[HSE06+D3] PbCd₇Cl₁₂F₆ [No. 149]: net moment = 0.00 μB/formula unit
[DFT (r2SCAN)] FeNi₄In₅ [No. 123] (remark: doubtful; another spin order may be lower): net moment = 2.60 μB/formula unit
[r2SCAN+rVV10] SrNi₃S₃ [No. 176] (remark: the magnetic order is undecided): net moment = 0.00 μB/formula unit
[r2SCAN+U] NiMnMoO₆ [No. 149]: net moment = 1.00 μB/formula unit
[DFT (PBE)] Sr₄Mn₃P₅ [No. 38]: net moment = 0.00 μB/formula unit
[r2SCAN+rVV10] Rb₂MnBr₄ [No. 139] (remark: not the ground state): net moment = 5.00 μB/formula unit
[r2SCAN0] Mg₁₅BeO₁₆ [No. 8]: net moment = 0.00 μB/formula unit
[r2SCAN+U] NiReF₆ [No. 148]: net moment = 1.00 μB/formula unit
[hybrid DFT (HSE06)] chalcopyrite MgSiP2 [I-42d]: net moment = 0.00 μB/formula unit
[DFT (r2SCAN)] Sr2VS4 [Pnma]: net moment = 1.00 μB/formula unit
[DFT (PBE)] CoZn₅O₆ [No. 8] (remark: not the ground state): net moment = 3.03 μB/formula unit
[DFT (r2SCAN)] TiTa₃ [No. 225]: net moment = 1.2 μB/formula unit